Simulation summary

Formula  Space group  Case  Functional  Remark  Result
LaRu2Ga5  Immm  -  r²SCAN  -  Fermi-level DOS projected onto La 5d orbitals (per eV per La atom) 0.39; Fermi-level DOS projected onto La 4f orbitals (per eV per La atom) 0.11; Fermi-level DOS projected onto Ru 4d orbitals (per eV per Ru atom) 0.77; Fermi-level DOS projected onto Ga 4s orbitals (per eV per Ga atom) 0.030; Fermi-level DOS projected onto Ga 4p orbitals (per eV per Ga atom) 0.25
Mg2Pd3Ag  P-3m1  -  r²SCAN  -  ε2^inter(0.5 eV) 74; ε2^inter(0.75 eV) 48; ε2^inter(1 eV) 29; ε2^inter(1.25 eV) 18; ε2^inter(1.5 eV) 14; ε2^inter(2 eV) 12
RuAg3  P-6m2  -  SevenNet-0 (machine-learned potential)  -  lowest Γ-point phonon frequency excluding acoustic modes (imaginary reported as negative) 28.64 cm-1
Ni2IrInB  P4/mmm  -  r²SCAN  -  bulk modulus B0 197 GPa
Sr2NiCuSb2  P-6m2  -  r2SCAN+rVV10  -  V/N 25.3 Å^3/atom
PbGeTeSe  R3m  -  HSE06 with spin-orbit coupling  -  HSE06 single-axis weight of the spin polarisation at the bottom of the conduction band 73 %; HSE06 spin splitting at the conduction band minimum 99 meV; HSE06 band gap including spin-orbit coupling 0.59 eV; fraction of the valence-band-edge spin texture along a single axis (HSE06) 50 %; VB-edge spin splitting Δv from HSE06 330 meV; coefficient of the k-linear term in the valence-band-edge spin splitting calculated with HSE06 2.57 eV Å
EuNpN3  Imma  -  r²SCAN  -  5d orbital population per Eu atom (occupied states) 1.2; DOS-weighted average of E − EF over occupied Eu 5d states -2.56 eV; 4f orbital population per Eu atom (occupied states) 6.5; DOS-weighted average of E − EF over occupied Eu 4f states -0.56 eV; 6d orbital population per Np atom (occupied states) 1.9; DOS-weighted average of E − EF over occupied Np 6d states -3.38 eV
EuAg2GaGe  I4mm  -  PBEsol  -  lowest Γ-point phonon frequency excluding acoustic modes (imaginary reported as negative) 61.98 cm-1
AsPS3  Ima2  -  r2SCAN+rVV10  -  valence-band separation Ev1 − Ev2 0.20 eV
zinc-blende aluminum arsenide  -  vacancy-mediated sulfur diffusion on the arsenic sublattice, charge state +2  HSE06  The guest and the vacancy have formal charges of one sign, so they may repel, and be kept together only by the definition; this method missed its lab check  migration energy barrier for 3D percolation 2.32 eV
SrSnSiO5  C2/c  -  r²SCAN  -  average Bader volume of Sr 16.4 Å³; average Bader volume of Sn 9.7 Å³; average Bader volume of Si 2.9 Å³; average Bader volume of O 14.9 Å³
BaSrAlTaO6  F-43m  -  PBEsol  -  εs 24.5